First-principles data

Task: estimate the GGA-PBEsol result for Pt4SeS3 (space group I-42m).
Answer: electron effective mass 0.96 m0

Q: What does r2SCAN+U+rVV10 give for RbKV2Br8 (space group R-3)?
A: The me* in the ab plane is 13 m0 and the electron effective mass along the c axis is 15 m0.

Task: estimate the r2SCAN+rVV10 shifted to the HSE06 gap result for BaBAsS4 (space group Pnma).
Answer: refractive index for 589 nm light polarised parallel to the a-axis 2.22, refractive index n along [010] at λ = 589 nm 2.66 and refractive index nc at 589 nm 2.45

Q: What does r2SCAN meta-GGA give for NiPtF6 (space group R-3)?
A: The lowest zone-centre optic mode frequency (negative when imaginary) is 158.4 1/cm.

Task: estimate the HSE06 hybrid DFT result for a random substitutional alloy of Zn0.75Cr0.25O (space group P63/mmc).
Answer: calculated band gap Eg 0.96 eV

Task: estimate the GGA-PBEsol result for Li2CrF6 (space group P42/mnm).
Answer: largest local magnetic moment (spin contribution) 1.702 Bohr magnetons

Task: estimate the r2SCAN meta-GGA result for Nb6FeAl2 (space group P-62m).
Answer: calculated band gap Eg 0.00 eV

Task: estimate the r2SCAN meta-GGA result for MgNiCuSn (space group F-43m).
Answer: E_f -0.14 eV/atom

Task: estimate the r2SCAN meta-GGA result for a self-trapped hole in Li8Nb2O9 (space group P-1).
Answer: stabilisation energy of the self-trapped state 0.84 eV, height of the level above the top of the valence band 2.40 eV and distortion energy E_dist 1.56 eV

Q: What does r2SCAN+rVV10 with HSE06 band edges give for orthorhombic SiSe2(110)/rhombohedral CuAlO2(01-12)?
A: The valence-band offset (SiSe2 minus CuAlO2) is -0.68 eV and the conduction-band offset (SiSe2 minus CuAlO2) is -1.52 eV.

Task: estimate the PBEsol0 result for MgAu2S4 (space group I41/a).
Answer: atomic volume 18.7 Å³ per atom

Q: What does r2SCAN meta-GGA give for Ta6VMo (space group I4/mmm)?
A: The ρ × λ (worst axis) is 9.89 ×10⁻¹⁶ Ω m².

Task: estimate the r2SCAN meta-GGA result for Ti3Zn3O (space group Fd-3m).
Answer: relative increase in electrical resistivity with temperature at 300 K 0.39 % per K, ρ(77 K) 14 μΩ cm, lowest 8 nm nanowire resistivity among the three axes at 300 K 150 μΩ cm, current-weighted electron mean free path at 300 K 1.9 nm, Drude momentum relaxation time at 300 K 8.9 fs and electronic contribution to the thermal conductivity at 300 K (Wiedemann–Franz law) 6.1 W/(m K)

Task: estimate the r2SCAN+rVV10 result for BaSrSb (space group P4/nmm).
Answer: d ln μ/d ln V of the magnetic moment μ 0.08 and inverse volume compressibility 28.7 GPa

Q: What does r2SCAN meta-GGA give for La4Ti3O12 (space group R-3)?
A: The average partial charge on lanthanum by Bader partitioning is 2.17 e, the average partial charge on titanium by Bader partitioning is 2.30 e and the average partial charge on oxygen by Bader partitioning is -1.30 e.

Q: What does r2SCAN meta-GGA give for TmCu4Al8 (space group I4/mmm) (remark: metallic, and in good metals electrons carry most of the heat)?
A: The B/G is 1.58, the longitudinal sound velocity is 6.22 km/s, the vt is 3.65 km/s, the average speed of sound is 4.04 km/s, the ΘD is 490 K and the minimum lattice contribution to the thermal conductivity is 1.2 W/(m K).

Task: estimate the r2SCAN meta-GGA result for CaH2P2O7 (space group C2/c) (at 300 K).
Answer: third-order anharmonic force in classically sampled thermal configurations as a percent of the harmonic force 14

Q: What does GGA-PBEsol give for Na2InBiIBr5 (space group P1)?
A: The calculated direct band gap is 1.921 eV.

Q: What does r2SCAN+U give for Mg3FeAl8Si10O36 (space group C2)?
A: The atomic volume is 13.5 Å³ per atom.

Q: What does r2SCAN meta-GGA give for La3Ag2Al9 (space group Immm)?
A: The C11 is 148 GPa, the C12 is 51.3 GPa, the C13 is 40.8 GPa, the C22 is 114 GPa, the C23 is 58.2 GPa and the C33 is 128 GPa.

Task: estimate the r2SCAN meta-GGA result for Co7Ni (space group P-6m2).
Answer: maximum local magnetic moment 1.93 Bohr magnetons, saturation magnetization 1.80 T, magnitude of the spin polarization at the Fermi level 66 % and energetic preference for ferromagnetism over the lowest-lying alternative ordering 141 meV per magnetic atom

Task: estimate the r2SCAN meta-GGA result for half-Heusler HfRhSb.
Answer: Fröhlich coupling constant α for electrons 0.540, polaron binding energy for electrons 16 meV, electron effective mass including polaronic renormalisation 1.6 m0, Fröhlich polaron coupling constant for holes 0.328, polaron binding energy for holes 9.5 meV and polaron mass for holes 0.55 m0

Task: estimate the r2SCAN+rVV10 result for triniobium octabromide (Nb3Br8) (space group P-3m1).
Answer: one-dimensional rms displacement of Nb atoms at 298 K 0.087 Å and one-dimensional rms displacement of Br atoms at 298 K 0.106 Å

Q: What does r2SCAN meta-GGA give for UPtAl (space group P-62m)?
A: The partial DOS of U 6d states at EF per eV and U atom is 0.36, the partial DOS of U 5f states at EF per eV and U atom is 1.02, the partial DOS of Pt 5d states at EF per eV and Pt atom is 0.10 and the partial DOS of Al 3p states at EF per eV and Al atom is 0.14.